Simulation summary

1. K2LiCeCl6 (P21/c): r2SCAN+U total magnetic moment per atom 0.1 μB/atom
2. monoclinic ZrO$_{2}$(11$\bar{1}$) covered by tetragonal Zr$_{2}$Si(001): r2SCAN+rVV10 with HSE06 band edges (remark: this method failed a lab check: a barrier's change between two metals on one substrate) n-type Schottky barrier 0.946 eV, p-type Schottky barrier 4.26 eV
3. CoFr$_{2}$O$_{3}$ (Cmcm, orthorhombic): r2SCAN+U size of the spin moment per cobalt atom with spin-orbit interaction included 2.84 μB
4. Co$_{2}$CuTi$_{3}$ (P4/mmm, tetragonal), shear strain of +0.75% between the [001] and [100] directions: r2SCAN calculated VBM–CBM gap 0.0 eV
5. orthorhombic GeSe(100) on a cubic BaO(100) substrate: r2SCAN+rVV10 ideal work of separation (W$_{sep}$) 0.61 J m-2, closest atomic contact across the interface 1.79 Å, interfacial dipole 1.70 eV
6. CaMg$_{2}$Sn$_{2}$Sr (P3m1, trigonal): r2SCAN elastic stiffness C11 91.8 GPa, elastic stiffness C12 26.7 GPa, elastic stiffness C13 20.9 GPa, elastic stiffness C33 47.0 GPa, elastic stiffness C44 36.8 GPa, elastic stiffness C14 2.7 GPa
7. Heusler Co$_{2}$GaTa, (211) surface plane: r2SCAN vacuum work function 4.0 eV
8. CoNiPtV (Pmmm, orthorhombic): r2SCAN average Bader volume of V 9.2 Å³, average Bader volume of Co 11.3 Å³, average Bader volume of Ni 11.3 Å³, average Bader volume of Pt 17.9 Å³
9. Cd$_{2}$SiTe$_{4}$ (I$\bar{4}$2m, tetragonal): r2SCAN formation energy per atom -0.4 eV atom⁻¹
10. cubic Co$_{2}$MnSi(110) on an orthorhombic La$_{3}$TaO$_{7}$(001) substrate: r2SCAN+rVV10 closest atomic contact across the interface 1.76 Å, interfacial dipole 1.38 eV
11. α-O$_{2}$Pt (P$\bar{3}$m1, trigonal): HSE06 (remark: doubtful: it includes the strain energy of another functional's geometry) formation energy per atom -0.5 eV atom⁻¹; vs observed: O2Pt (phase not stated): formation enthalpy -134 kJ/mol, or -0.464 eV/atom (298 K)
12. Rb5AgO2(CO3) (Pmm2): r2SCAN+rVV10 shifted to the HSE06 gap static index of refraction (electronic only) 1.65, high-frequency dielectric constant 2.72, real part of the complex refractive index at 589 nm 1.70, long-wavelength birefringence 0.119, birefringence at 589 nm 0.144, E$_{onset}$ (direct absorption, α = 1/μm) 3.14 eV
13. AsIn$_{6}$NP$_{4}$ (R3, rhombohedral): GFN1-xTB (tight binding) Hill shear modulus 22.81 GPa, E$_{Hill}$ 60.74 GPa, elastic stiffness constant C$_{11}$ 92.84 GPa, elastic stiffness constant C$_{12}$ 47.10 GPa, elastic stiffness constant C$_{13}$ 37.48 GPa, elastic stiffness constant C$_{33}$ 110.7 GPa
14. IrTaTe$_{4}$ (Cm, monoclinic): r2SCAN+rVV10 density of states at the Fermi level with spin-orbit coupling 0.09 per eV per atom
15. HfMnS$_{5}$Sr$_{2}$ (Cmc2$_{1}$, orthorhombic): HSE06 calculated E$_{g}$ (direct) 2.03 eV, calculated band gap with SOC 1.94 eV
16. Cr$_{2}$LaO$_{8}$Sr$_{3}$ (Amm2, orthorhombic): r2SCAN+U total magnetic moment per atom 0.0 μB/atom
17. As$_{2}$BiInSe$_{2}$Te$_{4}$ (Pm, monoclinic): HSE06 calculated E$_{g}$^dir 0.602 eV
18. Cu2AuSbS4 (I-42m): r2SCAN+SOC (remark: The undoped crystal's own electrons and holes change the coefficient by 10 μV/K or more up to 10²⁰ per cm³ at 300 K, up to 10²⁰ at 600 K and up to 10²¹ at 900 K, and the second set's often at heavier doping and lower temperature too. Those values hang on the overlap, and on giving electrons and holes the same relaxation time. r2SCAN can close a real gap. HSE06 gives these bands a gap of 0.34 eV) intrinsic electrical conductivity in the a direction divided by the relaxation time at 300 K 4.2 ×10¹⁸ per Ω m s, intrinsic electrical conductivity in the a direction divided by the relaxation time at 600 K 8.5 ×10¹⁸ per Ω m s, intrinsic electrical conductivity in the a direction divided by the relaxation time at 900 K 14 ×10¹⁸ per Ω m s, intrinsic c-axis conductivity per unit relaxation time (σ$_{c}$/τ) at T = 300 K 3.7 ×10¹⁸ per Ω m s, intrinsic c-axis conductivity per unit relaxation time (σ$_{c}$/τ) at T = 600 K 7.8 ×10¹⁸ per Ω m s, intrinsic c-axis conductivity per unit relaxation time (σ$_{c}$/τ) at T = 900 K 13 ×10¹⁸ per Ω m s
19. CuNPdSr$_{2}$ (P4/mmm, tetragonal): PET-MAD-S 1.6 (machine-learned potential) formation energy per atom -0.5 eV atom⁻¹
20. Ag$_{2}$CdS$_{2}$Se$_{2}$Si (C2, monoclinic), conduction-band electrons: r2SCAN+SOC largest ratio of power factor to scattering time at 300 K 1.7 ×10¹⁰ W/(m K² s), largest ratio of power factor to scattering time at 600 K 4.6 ×10¹⁰ W/(m K² s), largest ratio of power factor to scattering time at 900 K 8.2 ×10¹⁰ W/(m K² s)
21. BiGeLa (Cmcm, orthorhombic): vdW-DF-cx cell volume per atom 28 A^3/atom
22. BaFe3(PO4)3 (Imma): r2SCAN+U E$_{VBM}$ − E$_{VBM}$(opposite spin) 1.02 eV, CBM offset between the two spin channels 2.61 eV
23. YAlGeO5 (C2/c): r2SCAN cell volume per atom 11 A^3/atom
24. NbO$_{8}$P$_{2}$Pb (C2/m, monoclinic): r2SCAN electron effective mass 5.80 mₑ